First-principles data

With GGA-PBEsol, we obtain for Nb3W [Fm-3m] an isotropically averaged linear thermal expansion coefficient (TEC) at 300 K of 6.289 10⁻⁶/K, a mode-averaged Grüneisen parameter at T = 300 K of 1.702, a heat capacity Cp at 300 K of 98.04 J/(mol K) and an entropy S at T = 298.15 K of 132.36 J/(mol K).
Calculations on Ti4C3N [Pm-3m] with GGA-PBEsol yield an isotropically averaged linear thermal expansion coefficient (TEC) at 300 K of 6.041 10⁻⁶/K, a mode-averaged Grüneisen parameter at T = 300 K of 1.688, a heat capacity Cp at 300 K of 140.32 J/(mol K) and an entropy S at T = 298.15 K of 101.52 J/(mol K).